First-principles data

[r2SCAN] MgMnS₂ in Pbcn: maximal altermagnetic spin-splitting energy = 0.53 eV, average altermagnetic spin splitting = 0.097 eV, energy by which the lowest altermagnetic ordering is favored over its best non-AM competitor = 17.2 meV per magnetic atom
[r2SCAN] LiAgMnS₂ in Fdd2: maximal altermagnetic spin-splitting energy = 0.24 eV, average altermagnetic spin splitting = 0.047 eV, energy by which the lowest altermagnetic ordering is favored over its best non-AM competitor = 50.1 meV per magnetic atom
[r2SCAN+U+rVV10] vanadium(III) bromide (VBr₃) in C2/c: maximal altermagnetic spin-splitting energy = 0.16 eV, average altermagnetic spin splitting = 0.029 eV, energy by which the lowest altermagnetic ordering is favored over its best non-AM competitor = -0.4 meV per magnetic atom
[r2SCAN] FeTh₂S₅ in C2/c: maximal altermagnetic spin-splitting energy = 0.34 eV, average altermagnetic spin splitting = 0.063 eV, energy by which the lowest altermagnetic ordering is favored over its best non-AM competitor = 4.1 meV per magnetic atom
[r2SCAN+U] Mn2BrCl3 in P21: maximal altermagnetic spin-splitting energy = 0.36 eV, average altermagnetic spin splitting = 0.071 eV, energy by which the lowest altermagnetic ordering is favored over its best non-AM competitor = 7.6 meV per magnetic atom
[r2SCAN+U] Mg₄Ni₂TiO₈ in I4/mmm: maximal altermagnetic spin-splitting energy = 0.34 eV, average altermagnetic spin splitting = 0.050 eV, energy by which the lowest altermagnetic ordering is favored over its best non-AM competitor = 32.5 meV per magnetic atom
[r2SCAN+rVV10] MgMnTe2 in Imm2: maximal altermagnetic spin-splitting energy = 0.70 eV, average altermagnetic spin splitting = 0.127 eV, energy by which the lowest altermagnetic ordering is favored over its best non-AM competitor = 7.6 meV per magnetic atom
[r2SCAN] Na2ZnCoO4 in Pc: maximal altermagnetic spin-splitting energy = 0.11 eV, average altermagnetic spin splitting = 0.019 eV, energy by which the lowest altermagnetic ordering is favored over its best non-AM competitor = 6.2 meV per magnetic atom
[r2SCAN] Na₂NiFeO₄ in P2/c: maximal altermagnetic spin-splitting energy = 0.25 eV, average altermagnetic spin splitting = 0.051 eV, energy by which the lowest altermagnetic ordering is favored over its best non-AM competitor = 0.4 meV per magnetic atom
[r2SCAN+U] Mn₂NbO₃F₃ in P2₁: maximal altermagnetic spin-splitting energy = 0.21 eV, average altermagnetic spin splitting = 0.063 eV, energy by which the lowest altermagnetic ordering is favored over its best non-AM competitor = 2.9 meV per magnetic atom
[r2SCAN+U] nickel selenite (NiSeO₃) in Pnma: maximal altermagnetic spin-splitting energy = 0.13 eV, average altermagnetic spin splitting = 0.022 eV, energy by which the lowest altermagnetic ordering is favored over its best non-AM competitor = 9.0 meV per magnetic atom
[r2SCAN] MnFeTaO₆ in P-42₁m: maximal altermagnetic spin-splitting energy = 0.58 eV, average altermagnetic spin splitting = 0.123 eV
[r2SCAN+rVV10] Rb2OsTaO6 in Imma: maximal altermagnetic spin-splitting energy = 0.15 eV, average altermagnetic spin splitting = 0.029 eV, energy by which the lowest altermagnetic ordering is favored over its best non-AM competitor = 2.5 meV per magnetic atom
[r2SCAN+U] MnFeCl₄ in P2₁2₁2: maximal altermagnetic spin-splitting energy = 0.45 eV, average altermagnetic spin splitting = 0.086 eV, energy by which the lowest altermagnetic ordering is favored over its best non-AM competitor = 6.7 meV per magnetic atom
[r2SCAN+rVV10] KTcF₅ in C2/c: maximal altermagnetic spin-splitting energy = 0.03 eV, average altermagnetic spin splitting = 0.007 eV, energy by which the lowest altermagnetic ordering is favored over its best non-AM competitor = -0.1 meV per magnetic atom
[r2SCAN] manganese germanium nitride (MnGeN₂) in I-42d: maximal altermagnetic spin-splitting energy = 0.14 eV, energy by which the lowest altermagnetic ordering is favored over its best non-AM competitor = 55.1 meV per magnetic atom
[r2SCAN+U] iron vanadate (FeVO₄) in I4₁md: maximal altermagnetic spin-splitting energy = 0.62 eV, average altermagnetic spin splitting = 0.107 eV, energy by which the lowest altermagnetic ordering is favored over its best non-AM competitor = 26.4 meV per magnetic atom
[r2SCAN+U] LiMnCl₃ in P6₃22: maximal altermagnetic spin-splitting energy = 0.30 eV, average altermagnetic spin splitting = 0.046 eV, energy by which the lowest altermagnetic ordering is favored over its best non-AM competitor = 10.5 meV per magnetic atom
[r2SCAN] Fe₂SiSe₄ in I-42m: maximal altermagnetic spin-splitting energy = 0.47 eV, average altermagnetic spin splitting = 0.185 eV, energy by which the lowest altermagnetic ordering is favored over its best non-AM competitor = 3.0 meV per magnetic atom